Computed values

- ZnCdO2 [P3m1], neutral Zn vacancy (site 1 of 2), supercell size: 32 atoms: PBEsol mean outward relaxation of the nearest neighbours around the defect 0.196 Å, largest displacement of a host atom 0.224 Å